{"formula": "Ca4AsP11", "sg": "P1", "case": "+2% biaxial strain in the (100) plane", "xc": "r²SCAN", "longest Ca bond length in the first coordination shell [Å]": 4.045, "relative change in the (100) interplanar spacing [%]": -1.170}